DFT results

Sn2Ga4FeSc2 (I4/mmm)
functional: DFT-HSE06
unit cell volume (18 atoms): 339.6 Å³
volume per atom: 18.87 Å³